{"compound": "tetragonal ThCaH₄", "space_group": "P4/mmm", "method": "DFT-r2SCAN", "imaginary part of the interband dielectric function at 3 eV": 1.7, "imaginary part of the interband dielectric function at 5 eV": 3.3}
{"compound": "orthorhombic Al₂Ga₃Hf", "space_group": "Cmmm", "method": "DFT-r2SCAN", "imaginary part of the interband dielectric function at 3 eV": 28, "imaginary part of the interband dielectric function at 5 eV": 7.5}
{"compound": "orthorhombic BiAu₅Ca₆", "space_group": "Cmmm", "method": "DFT-r2SCAN", "imaginary part of the interband dielectric function at 3 eV": 5.7, "imaginary part of the interband dielectric function at 5 eV": 5.6}
{"compound": "orthorhombic Ga₆Sc₂Ca", "space_group": "Immm", "method": "DFT-r2SCAN", "imaginary part of the interband dielectric function at 3 eV": 19, "imaginary part of the interband dielectric function at 5 eV": 8.3}
{"compound": "tetragonal Al₃Zn₄AgBa₂", "space_group": "P4̄m2", "method": "DFT-r2SCAN", "imaginary part of the interband dielectric function at 3 eV": 11, "imaginary part of the interband dielectric function at 5 eV": 4.1}
{"compound": "hexagonal Hf₃Se₄", "space_group": "P6₃/m", "method": "DFT-r2SCAN", "imaginary part of the interband dielectric function at 3 eV": 5.5, "imaginary part of the interband dielectric function at 5 eV": 6.5}
{"compound": "monoclinic CoHf₂", "space_group": "C2/m", "method": "DFT-r2SCAN", "imaginary part of the interband dielectric function at 3 eV": 18, "imaginary part of the interband dielectric function at 5 eV": 8.5}
{"compound": "monoclinic Ga₃Ag₃La", "space_group": "P2₁/m", "method": "DFT-r2SCAN", "imaginary part of the interband dielectric function at 0.5 eV": 73, "imaginary part of the interband dielectric function at 0.75 eV": 55, "imaginary part of the interband dielectric function at 1 eV": 40, "imaginary part of the interband dielectric function at 1.25 eV": 34, "imaginary part of the interband dielectric function at 1.5 eV": 25, "imaginary part of the interband dielectric function at 2 eV": 21}